Simulation summary

With r²SCAN, we obtain for amorphous SiO2/largely crystalline HfO2 with a layer of Ca-P oxide containing 75% Ca and 25% P (remark: a learned potential made the glass) a shift in threshold voltage of -0.690 V, a thickness gain of 2.470 Å and an energy per cation with respect to the bulk crystalline oxide of -0.898 eV.
With r²SCAN, we obtain for amorphous SiO2/largely crystalline HfO2 with a layer of Dy-Tl oxide containing 75% Dy and 25% Tl (remark: a learned potential made the glass) a shift in threshold voltage of -0.504 V, a thickness gain of 2.560 Å and an energy per cation with respect to the bulk crystalline oxide of -0.243 eV.
With r²SCAN, we obtain for amorphous SiO2/HfO2 with an oxide layer of 75% C and 25% Ge (remark: a learned potential made the glass) a shift in threshold voltage of -0.418 V, a thickness gain of 3.61 Å and an energy per cation with respect to the bulk crystalline oxide of 0.026 eV.
Calculations on the amorphous-SiO2/mostly crystalline HfO2 interface with an oxide layer of Ce and Cs in a 50:50 ratio at a dose of 3.6×10¹⁴ cations per cm² with r²SCAN (remark: a learned potential made the glass; this method failed its lab check) yield a shift in threshold voltage of -0.886 V, a thickness gain of 1.763 Å and an energy per cation with respect to the bulk crystalline oxide of -0.905 eV.
With r²SCAN, we obtain for amorphous SiO2/largely crystalline HfO2 with a layer of Eu-Pr oxide containing 75% Eu and 25% Pr (remark: a learned potential made the glass) a shift in threshold voltage of -0.383 V, a thickness gain of 2.726 Å and an energy per cation with respect to the bulk crystalline oxide of -0.246 eV.
With r²SCAN, we obtain for amorphous SiO2/largely crystalline HfO2 with an oxide layer of Ho (remark: a learned potential made the glass) a shift in threshold voltage of -0.288 V, a thickness gain of 2.472 Å and an energy per cation with respect to the bulk crystalline oxide of -0.033 eV.
With r²SCAN, we obtain for amorphous SiO2/largely crystalline HfO2 with an oxide layer of 75% W and 25% Rb (remark: a learned potential made the glass) a shift in threshold voltage of -0.943 V, a thickness gain of 4.034 Å and an energy per cation with respect to the bulk crystalline oxide of -0.692 eV.
With r²SCAN, we obtain for amorphous SiO2/largely crystalline HfO2 with an oxide layer of 75% Ta and 25% P (remark: a learned potential made the glass) a shift in threshold voltage of -0.209 V, a thickness gain of 3.463 Å and an energy per cation with respect to the bulk crystalline oxide of -0.118 eV.